Simulation summary

## orthorhombic CdCrInS<sub>4</sub> (space group Imma, no. 74)
r2SCAN meta-GGA results
unit-cell volume: 596.7 Å³
number of formula units Z: 4
volume per atom: 21.31 Å³

## monoclinic NaO<sub>4</sub>V<sub>2</sub> (space group C2/c, no. 15)
rVV10 results
unit-cell volume: 330.1 Å³
number of atoms in the cell: 28

## trigonal Te (space group P3<sub>1</sub>21, no. 152)
PET-MAD-S 1.6 (machine-learned potential) results
remark: doubtful: it relaxed to a cell whose proportions differ from the given one's by over 8%
unit-cell volume: 109.6 Å³
number of atoms in the cell: 3
volume per atom: 36.52 Å³

## CdHgZnSe3 (space group Imm2)
PET-OMat-S (machine-learned potential) results
unit-cell volume (Z = 2): 335.6 Å³

## tetragonal Cd<sub>2</sub>Hg<sub>2</sub>Te<sub>5</sub>Zn (space group I-4m2, no. 119)
r²SCANh results
unit-cell volume (20 atoms): 675.0 Å³

## Bi3SbSe6 (space group R3m)
HSE06+D3 results
unit-cell volume (hexagonal axes, 30 atoms): 806.1 Å³
volume per atom: 26.87 Å³

## monoclinic AuGa<sub>3</sub>Sc<sub>6</sub> (space group P2<sub>1</sub>/m, no. 11)
r2SCAN meta-GGA results
unit-cell volume: 405.4 Å³
number of atoms in the cell: 20

## TmMg8 (space group P-31m)
r2SCAN meta-GGA results
unit-cell volume: 210.6 Å³
number of atoms in the cell: 9

## monoclinic Br<sub>7</sub>IMg<sub>2</sub>V<sub>2</sub> (space group Cm, no. 8)
r²SCAN+D3(BJ) results
remark: not the ground state
unit-cell volume: 650.5 Å³
number of formula units Z: 2

## monoclinic Ag<sub>2</sub>SSe<sub>3</sub>SiZn (space group Cm, no. 8)
r2SCAN meta-GGA results
unit-cell volume (16 atoms): 371.5 Å³

## Mo3Si2N6 (space group P-3m1)
r2SCAN meta-GGA results
unit-cell volume (11 atoms): 113.1 Å³
volume per atom: 10.28 Å³

## orthorhombic OSc<sub>2</sub>Zr (space group Cmmm, no. 65)
r2SCAN meta-GGA results
unit-cell volume: 141.0 Å³
number of atoms in the cell: 8